## Ni2MoO5 [P-1]
r²SCAN+U results
unit cell volume (Z = 8): 669.4 Å³

## La2Cd3Ga2 [C2/m]
r²SCAN results
unit cell volume (Z = 2): 345.1 Å³
volume per atom: 24.65 Å³

## CaTiN2 [P4/nmm]
r²SCAN results
unit cell volume: 107.4 Å³
number of atoms in the cell: 8

## C40 VSi2 [P6222]
r²SCAN results
unit cell volume (Z = 3): 112.6 Å³
volume per atom: 12.51 Å³